B$_2$Cl$_8$RbTl (P$\bar{3}$) by r²SCAN+rVV10 → volume per atom 27 Å^3/atom
Nb$_5$N$_6$ (0001) [P6$_3$/mcm]/SrSe (100) [Fm$\bar{3}$m] by r²SCAN+rVV10 with HSE06 band edges (remark: this method failed a lab check: a barrier's change between two metals on one substrate) → Schottky barrier height for electrons 0.118 eV, Schottky barrier height for holes 2.82 eV
Co$_4$Mn$_2$Zn$_3$ (P$\bar{3}$m1) by DFT-r2SCAN → Mn-3d N(E$_F$) per eV per Mn atom 0.43, Co-3d N(E$_F$) per eV per Co atom 1.29, Zn-3d N(E$_F$) per eV per Zn atom 0.034
Fr$_4$CmO$_4$ (C2/m) by r²SCAN+rVV10 shifted to the HSE06 gap → long-wavelength refractive index 2.07, high-frequency dielectric constant ε$_∞$ 4.29, n at 589 nm 2.14, optical birefringence (λ → ∞) 0.299, Δn at 589 nm 0.430, direct absorption onset at α = 1 μm⁻¹ 1.93 eV
NiS$_3$SrTi (P2$_1$/m) by DFT-r2SCAN → net magnetic moment μ 0.0 μ_B/atom
InNi$_5$Te (P4/mmm), neutral point defect $\mathrm{V_{Ni}}$ (12-fold site), 28-atom supercell by PBEsol+DMFT → largest screened d-shell local moment in the paramagnetic phase 0.115 Bohr magnetons, max. d-shell μ$_{inst}$ 1.001 Bohr magnetons
Am$_4$LaN$_5$ (I4/m) by DFT-r2SCAN → calculated band gap of the insulating spin channel 1.15 eV
CoF$_6$Nb (P$\bar{1}$) by r²SCAN+U → maximum atomic magnetic moment μ$_{max}$ 2.62 Bohr magnetons, volume magnetization μ$_{0M}$ 0.00 T, ferromagnetic stabilization energy relative to the lowest competing magnetic order -2 meV per magnetic atom
CuIrSrZn (R3m) by PET-OMAD-S (machine-learned potential) → incompressibility 69 GPa
MgIn4SnS8 (R3m) by DFT-r2SCAN (remark: metallic, and in good metals electrons carry most of the heat) → ratio of bulk modulus to shear modulus 3.54, speed of longitudinal sound waves 4.60 km/s, transverse elastic wave velocity v$_t$ 2.08 km/s, average sound speed v$_{avg}$ 2.35 km/s, Debye characteristic temperature 243 K, minimal lattice thermal conductivity (k$_{min}$) 0.59 W m-1 K-1
TaB$_2$ (10$\bar{1}$2) [P6/mmm] deposited on CdSnP$_2$ (101) [I$\bar{4}$2d] by r²SCAN+rVV10 (remark: this method failed a lab check: work of separation) → ideal work of separation (W$_{sep}$) 2.44 J/m²
Al2WO6 (Pbcn) by DFT-r2SCAN → shear modulus μ 131 GPa, E-modulus 333 GPa
ordered In$_{0.25}$Ga$_{0.75}$N (P3m1) by DFT-r2SCAN (remark: signs depend on the cell's orientation) → ionic contribution to the electro-optic coefficient r$_{13}$ -0.66 pm/V, ionic contribution to the electro-optic coefficient r$_{51}$ -0.50 pm/V, ionic contribution to the electro-optic coefficient r$_{22}$ -0.21 pm/V, ionic contribution to the electro-optic coefficient r$_{33}$ 1.50 pm/V
Cu2MoO4 (Fddd) by DFT-r2SCAN → frequency of the strongest IR mode 864 cm^-1, integrated molar absorption coefficient of the strongest IR band 1151 km/mol, total integrated IR intensity 3422 km/mol, highest polar LO phonon frequency 936 cm^-1
B$_4$CaCo$_4$La (P4/mmm) by DFT-r2SCAN → incompressibility 124 GPa
CuPt$_2$Rh (P4/mmm) by DFT-r2SCAN → mean Rh spin moment together with the spin it induces in its surroundings 1.1 Bohr magnetons, mean Pt spin moment together with the spin it induces in its surroundings 0.34 Bohr magnetons
BaRu$_4$Sn$_6$ (I$\bar{4}$2m) by DFT-r2SCAN → shear modulus μ 59.6 GPa, E-modulus 152 GPa, Poisson's ratio (μ) 0.28, volumetric mass density 8.61 g/cm3, K 113 GPa, universal anisotropy index A^U 0.17
K3Ta3O6(BO3)2 (P-62m), electrons by HSE06+SOC → largest ratio of power factor to scattering time at 300 K with a thermopower of at least 100 μV/K in magnitude 3.6 ×10¹⁰ W/(m K² s)
CaFe5O7 (P21/m) by DFT-HSE06 → calculated energy gap 1.1 eV
W2O5 (P2/m) by r²SCAN+U → incompressibility 213 GPa
N$_4$WZn$_3$ (I$\bar{4}$2m) by DFT-r2SCAN (remark: doubtful: two programs disagree under PBEsol) → c-axis κ$_{lat}$ at 300 K 42.70 W m-1 K-1
ordered Ti$_3$In$_{0.75}$Al$_{0.25}$ (P4/mmm) by DFT-r2SCAN → shear modulus μ 35.2 GPa, E-modulus 94.4 GPa, Poisson's ratio (μ) 0.34, volumetric mass density 5.37 g/cm3, K 97.7 GPa, universal anisotropy index A^U 12
BaTe$_2$ (112) [I4/mcm] on a CuInSe$_2$ (110) [I$\bar{4}$2d] substrate by r²SCAN+rVV10 with HSE06 band edges → valence band discontinuity ΔE$_v$ (positive if higher in BaTe$_2$) 0.302 eV, conduction band discontinuity ΔE$_c$ (positive if higher in BaTe$_2$) 0.640 eV
AsCSe$_2$Y$_4$ (P2/m) by DFT-r2SCAN → volume per atom 22 Å^3/atom
Ba$_2$IrO$_5$ (Pnma), T = 300 K by DFT-r2SCAN → a-axis lattice thermal conductivity of a single 100 nm grain 1.1 W m-1 K-1, lattice thermal conductivity along the b axis within a single 100 nm grain 2.0 W m-1 K-1, lattice thermal conductivity along the c axis within a single 100 nm grain 0.90 W m-1 K-1
P$_4$Pd$_7$Y$_3$ (C2/m) by DFT-r2SCAN → volume per atom 17 Å^3/atom
β-Ga$_2$O$_3$ (001) covered by NbCrN by r²SCAN with HSE06 band edges (remark: this method failed its lab check) → Schottky barrier height for electrons 0.28 eV, Schottky barrier height for holes 3.91 eV
B11 AuTi (P4/nmm), point defect $\mathrm{Bi_{Ti}}$, substituted fraction x = 1/16 by r²SCAN+SOC → N(E) within ~0.4 eV of E$_F$ 0.542 states/eV per atom
NOZr$_3$ (R$\bar{3}$) by SOGGA → volume per atom 14 Å^3/atom
IrMg$_8$Pd$_2$ (Immm) by DFT-r2SCAN → principal component of the electric field gradient at the palladium site 1.42 ×10²¹ V/m², EFG asymmetry parameter η at the Pd site 0.91, magnitude of the Pd quadrupole coupling constant 22.7 MHz, highest zero-field quadrupole resonance frequency of the Pd nuclei 6.10 MHz
a-La$_2$O$_3$, point defect $\mathrm{Nb_{La}}$, avg. over sites by DFT-r2SCAN (remark: the same calculation in HSE06 failed its lab check; a learned potential made the glass) → (+2/+1) charge transition level above the VBM 3.07 eV, (+1/0) charge transition level above the VBM 3.09 eV, (0/-1) charge transition level above the VBM 3.42 eV, (+2/0) charge transition level above the VBM 3.08 eV, (+1/-1) charge transition level above the VBM 3.25 eV
LiMg4Fe2H13 (P63/mmc) by DFT-r2SCAN → principal component of the electric field gradient at the lithium site -0.28 ×10²¹ V/m², EFG asymmetry parameter η at the Li site 0.00, magnitude of the Li quadrupole coupling constant 0.267 MHz, highest zero-field quadrupole resonance frequency of the Li nuclei 0.133 MHz, principal component of the electric field gradient at the iron site 0.25 ×10²¹ V/m², EFG asymmetry parameter η at the Fe site 0.00